First-principles data

Task: estimate the r²SCAN result for cubic ZnCuPtTi (F-43m).
Answer: calculated band gap 0.00 eV

Q: What does GGA-PBEsol give for MgCu2SiSe4 (Pmn21) (+1% uniaxial strain along [010], other dimensions held)?
A: The calculated band gap is 0.83 eV.

Task: estimate the HSE result for rhombohedral La2SrBaN2O2 (R3m) (R3m-type order, 20% pairs of dissimilar atoms).
Answer: calculated band gap 2.18 eV

Task: estimate the HSE result for Zn3ScN3 (P63/mmc).
Answer: calculated band gap 1.90 eV

Task: estimate the r2SCAN+rVV10 result for monoclinic TiMnTe4 (P2/m).
Answer: calculated band gap 0.00 eV

Task: estimate the r²SCAN result for Ga3AsSb2 (P-3m1).
Answer: calculated band gap 0.00 eV

Q: What does r²SCAN give for rhombohedral VF3 (R-3c)?
A: The calculated band gap is 0.58 eV.

Task: estimate the r²SCAN result for BaPdTeO6 (P312).
Answer: calculated band gap 2.01 eV

Task: estimate the HSE result for tetragonal Al2GeSe (P-4m2).
Answer: calculated band gap 1.18 eV

Q: What does HSE give for AgIrS2 (R-3m)?
A: The calculated band gap is 1.84 eV.

Q: What does HISS give for the trigonal In2AuNi(11-20) surface (P-3m1) (t_film = 6.2 Å)?
A: The calculated band gap is 0.00 eV.

Task: estimate the SCAN result for tetragonal Na8OS3 (I4/mmm).
Answer: calculated band gap 2.81 eV

Q: What does r²SCAN give for monoclinic AlInSe3 (Cc)?
A: The calculated band gap is 1.63 eV.

Q: What does HSE give for tetragonal Eu4As2O (I4/mmm)?
A: The calculated band gap is 0.00 eV.

Task: estimate the HSE result for orthorhombic ThAgFrS3 (Cmcm).
Answer: calculated band gap 3.29 eV

Q: What does HSE give for alpha-cristobalite-type BeF2?
A: The calculated band gap is 10.67 eV.